Simulation summary

Q: What does Boltzmann transport with scattering in proportion to the density of states (r²SCAN's bands fitted to HSE06's, with spin-orbit coupling) give for cubic Cs4CdGa12Sb6P4 (I-43m, #217) (temperature: 300, bands: hse06, doping: 19)?
A: The n-type Seebeck coefficient S (10¹⁹ cm⁻³, 300 K, DOS-proportional scattering) is -216 μV/K and the thermoelectric power for 10¹⁹ holes/cm³ at room temperature in the DOS scattering model is 306 μV/K.